* La4AuGa3 in Pmm2: DFT-r2SCAN reflectance at 450 nm 54 %, reflectance at 550 nm 56 %, reflectance at 633 nm 55 %, reflectance at 650 nm 55 %
* LaSnSb2 in P4/nmm: r²SCAN+rVV10 reflectance at 450 nm 60 %, reflectance at 550 nm 57 %, reflectance at 633 nm 60 %, reflectance at 650 nm 60 %